Computed values

## HfMn4Sn in F-43m
r²SCAN results
states at the Fermi level: 0.68 per eV per atom

## ScGaAl in Immm
r²SCAN results
states at the Fermi level: 0.36 per eV per atom

## La2AuAl7 in P4mm
r²SCAN results
states at the Fermi level: 0.24 per eV per atom

## PdGe2 in Cmce
r²SCAN results
states at the Fermi level: 0.34 per eV per atom

## HfZrPd4Al2 in P-6m2
r²SCAN results
states at the Fermi level: 0.63 per eV per atom

## BaSr2LaSe4 in P2/m
r²SCAN+rVV10 results
states at the Fermi level: 0.29 per eV per atom

## TbNi4Cd in F-43m
r²SCAN results
states at the Fermi level: 0.49 per eV per atom

## L12 ScGa3
r²SCAN results
states at the Fermi level: 0.43 per eV per atom

## Ca2Pt5Ag5 in Pmmm
r²SCAN results
states at the Fermi level: 0.32 per eV per atom

## YNiGa in P-62m
r²SCAN results
states at the Fermi level: 0.77 per eV per atom

## Ca3Ni2Pd7 in R-3m
r²SCAN results
states at the Fermi level: 0.53 per eV per atom

## K4Ce3HfS8 in R-3m
r²SCAN+rVV10 results
states at the Fermi level: 0.43 per eV per atom

## Ca7Au3 in Pbca
r²SCAN results
states at the Fermi level: 0.64 per eV per atom

## Y2Pd4AlSn in P-3m1
r²SCAN results
states at the Fermi level: 0.57 per eV per atom

## CaNi5Cu7 in Imm2
r²SCAN results
states at the Fermi level: 0.54 per eV per atom

## Sc7InS5 in Cmcm
r²SCAN results
states at the Fermi level: 0.61 per eV per atom

## Hf3VPd12 in P4/mmm
r²SCAN results
states at the Fermi level: 0.18 per eV per atom

## Sr4In2Ga in R-3m
r²SCAN results
states at the Fermi level: 0.48 per eV per atom

## V5Mo2Cr in Pbam
r²SCAN results
states at the Fermi level: 0.72 per eV per atom

## MgNi2In2 in Pmmn
r²SCAN results
states at the Fermi level: 0.51 per eV per atom

## LaYAgAu in Amm2
r²SCAN results
states at the Fermi level: 0.70 per eV per atom

## FeRhSi in P4/nmm
r²SCAN results
states at the Fermi level: 0.26 per eV per atom

## CaRuIn4 in Cmcm
r²SCAN results
states at the Fermi level: 0.64 per eV per atom

## Ni5RuPt4 in P4/mmm
r²SCAN results
states at the Fermi level: 0.95 per eV per atom